formula, symmetry, functional, electron effective mass [m_e]
La4 N2 Se3, Pnma, r²SCAN+rVV10, 1.10
As1 P1 Rb2 Si1, Ima2, mTASK, 0.97